Ba$_{2}$Au$_{3}$Sn [No. 25] | r²SCAN+rVV10 | magnetic moment 0.00 μB/formula unit
YMnAsO [No. 129] | r²SCAN+rVV10 | magnetic moment 0.00 μB/formula unit
Tl$_{3}$CuSn$_{2}$Se$_{3}$S$_{3}$ [No. 173] | r2SCAN | magnetic moment 0.00 μB/formula unit
Cs$_{2}$LiYF$_{6}$ [No. 225] | r2SCAN | magnetic moment 0.00 μB/formula unit
Pb$_{2}$Sb$_{2}$Te$_{5}$ [No. 164] | r²SCAN+rVV10 | magnetic moment 0.00 μB/formula unit
cesium hexachlorocerate(IV) [Fm$\bar{3}$m] | r²SCAN+U | magnetic moment 0.00 μB/formula unit
SrMnAs2 [P21/m] | r2SCAN | magnetic moment 0.00 μB/formula unit
MnCu$_{3}$Te$_{4}$ [No. 215] | LDA (remark: other calculations of this phase find no net moment) | magnetic moment 2.06 μB/formula unit